Simulation summary

the delafossite PtCoO2(0001)/cubic CoSi2(111) interface was studied in r²SCAN+rVV10, where its work of separation equals 5.64 J/m², its shortest distance across equals 2.23 Å and its contact potential equals -0.0224 eV.
Within r²SCAN+rVV10, the fcc Cu(100)/orthorhombic SrHfO3(010) interface (remark: this method failed a lab check: work of separation) is found to have a work of separation of 1.35 J/m².
the hexagonal YSi2(10-11)/cubic LaNi2(100) interface was studied in r²SCAN+rVV10, where its work of separation equals 2.72 J/m², its shortest distance across equals 2.24 Å and its contact potential equals 0.666 eV.
the ferroelectric orthorhombic HfO2(100)/orthorhombic ScAlN2(010) [wurtzite (10-10)] interface was studied in r²SCAN+rVV10, where its work of separation equals 2.10 J/m², its shortest distance across equals 2.06 Å and its interface dipole equals 1.90 eV.